Computed values

formula	symmetry	theory	result
Cu$_2$CdSnSe$_3$S	Cm	HSE06+D3	unit cell volume 365.6 Å³; number of formula units Z 2; volume per atom 22.85 Å³
sodium neodymium terbium selenide (Na$_3$NdTb$_2$Se$_6$)	C2/m	r2SCAN+rVV10	unit cell volume 619.2 Å³; number of atoms in the cell 24; volume per atom 25.80 Å³
Sc4GeBiSe2	P2/m	r²SCAN	unit cell volume 178.7 Å³; number of atoms in the cell 8
anatase-type tin dioxide	-	GGA-PBEsol	unit cell volume 165.4 Å³; number of formula units Z 4; volume per atom 13.79 Å³